Computed values

## Zr₃O₃N₂ in No. 63
r²SCAN results
volume of the conventional unit cell: 458.6 Å³
number of atoms in the cell: 32

## Nb₁₂SeS₃ in No. 202
SevenNet-l3i5 (machine-learned potential) results
volume of the unit cell: 1063 Å³
number of formula units Z: 4
volume per atom: 16.61 Å³

## Sc2ZrIn in P4/mmm
PBEsol results
conventional cell volume: 89.01 Å³
number of atoms in the cell: 4

## Ba₅Sb₃ in No. 193
r2SCAN+rVV10 results
volume of the conventional unit cell (Z = 2): 679.8 Å³

## WMo₂SSe₅ in No. 8
r2SCAN+rVV10 results
unit cell volume: 364.9 Å³
number of atoms in the cell: 18
volume per atom: 20.27 Å³

## L10 NiFe in No. 123
EAM (force field) results
cell volume V (Z = 1): 22.67 Å³

## U₃Si in No. 140
PBE results
conventional cell volume (16 atoms): 307.7 Å³
volume per atom: 19.23 Å³

## cubic antiperovskite Ba₃NBi
PET-OMat-S (machine-learned potential) results
unit-cell volume: 176.1 Å³
number of atoms in the cell: 5

## BaAs in No. 189
r²SCAN results
cell volume (Z = 6): 436.4 Å³
volume per atom: 36.37 Å³

## Heusler Ni₂ZnGe
PET-OMat-S (machine-learned potential) results
unit-cell volume: 196.2 Å³
number of atoms in the cell: 16
volume per atom: 12.26 Å³

## Y₄Co₃Ga₁₆ in No. 123
r²SCAN results
volume of the conventional unit cell (23 atoms): 393.8 Å³

## Ti₂AlC MAX phase
HSE06 results
cell volume V: 109.5 Å³
number of formula units Z: 2

## (HF)₂(NOF₃) in No. 6
optB86b-vdW results
unit-cell volume (Z = 1): 107.1 Å³

## Zn₄Te₂SeS in No. 111
PBE+D3 results
unit cell volume: 195.8 Å³
number of formula units Z: 1

## Bi₂VO₅ in No. 107
r²SCAN results
volume of the unit cell (Z = 2): 225.8 Å³
volume per atom: 14.11 Å³

## Zr₃Sc₅Fe₂Co₆ in No. 5
r²SCAN results
conventional cell volume: 502.3 Å³
number of formula units Z: 2

## GaF₃ in No. 167
PBEsol results
conventional cell volume (hexagonal axes, Z = 6): 281.2 Å³

## Sr₂AlTaS₆ in No. 12
PBEsol results
conventional cell volume (20 atoms): 420.4 Å³

## BiMg₂FeO₆ in No. 146
r2SCAN+U results
unit cell volume (hexagonal axes, 30 atoms): 333.6 Å³
volume per atom: 11.12 Å³

## BaInGaO₄ in No. 74
HSE06 results
cell volume: 408.9 Å³
number of atoms in the cell: 28
volume per atom: 14.60 Å³

## Pt₂CuGa in No. 47
HISS+SOC results
conventional cell volume (Z = 1): 55.25 Å³

## AgCuO in P4322
r²SCAN results
cell volume V (Z = 4): 184.7 Å³
volume per atom: 15.39 Å³

## Rb₂KAg₃C₆ in No. 12
PBEsol results
volume of the unit cell: 601.0 Å³
number of formula units Z: 2
volume per atom: 25.04 Å³

## Mg₅Zn in No. 187
optB86b-vdW results
volume of the conventional unit cell (6 atoms): 127.1 Å³

## Co₄NiIr₅ in No. 38
r²SCAN results
unit cell volume (20 atoms): 257.4 Å³

## NaSc(SeO₃)₂ in No. 62
rVV10 results
unit-cell volume (Z = 4): 584.4 Å³
volume per atom: 14.61 Å³

## InGa2SbAs4 in Pmm2
MACE-MPA-0 (machine-learned potential) results
conventional cell volume (Z = 1): 221.9 Å³

## Li₂Mg in No. 63
LDA results
unit cell volume (Z = 4): 230.6 Å³
volume per atom: 19.22 Å³

## Cu2SnTe3 in Cm
LDA results
conventional cell volume (Z = 2): 330.4 Å³
volume per atom: 27.53 Å³

## NbIn₂ in No. 129
r²SCAN results
conventional cell volume: 135.9 Å³
number of atoms in the cell: 6
volume per atom: 22.65 Å³

## BaAg₂SnS₄ in No. 23
HSE06 results
volume of the conventional unit cell (16 atoms): 412.2 Å³
volume per atom: 25.76 Å³

## V₂Rh₉Zn in No. 123
r²SCAN results
unit cell volume (12 atoms): 162.2 Å³